crystal; symmetry; functional; remark; total magnetic moment per formula unit [μB]
MnRhIr2; P4/mmm; PBE; -; 0.00
ScAl(BO3)2; R-3; HSE06; -; 0.00
Ca4Fe; Pm-3m; HSE06; another spin order may be lower; 2.48
hexagonal FeTe; P63/mmc; PBE; other calculations of this phase find no net moment; 1.87
ullmannite (NiSbS); -; r2SCAN+rVV10; -; 0.00
Na4TiO4; P-1; r2SCAN; -; 0.00
K2CuAuCl6; P21/c; r2SCAN+rVV10; -; 0.00
Ti3AlN; Pm-3m; PBE; -; 0.00
tetragonal BeSO4; -; PBE; -; 0.00
KCu4Se3; P4/mmm; r2SCAN+rVV10; -; 0.00
CuTa2O6; P-1; HSEsol; not the ground state; 1.00
Fe7Rh3PdNi3; P4mm; r2SCAN; "doubtful: it relaxed to a cell whose proportions differ from the given one's by over 8%; another spin order may be lower"; 27.53
CaGaSiN3; Cc; HSE06; -; 0.00
Cs4TiGeO6; Cmc21; r2SCAN+rVV10; -; 0.00
Na2SrV4O12; P4/nbm; HSE06; -; 0.00
Ir3Ge2Te; Pnma; r2SCAN+rVV10; -; 0.00